First-principles data

| formula | space group | theory | long-wavelength birefringence in the independent-particle approximation with HSE06 bands | n(0) (HSE06, IPA) |
|---|---|---|---|---|
| BaCrTeO₆ | No. 5 | HSE06 with independent particles, at long wavelengths | 0.115 | 1.92 |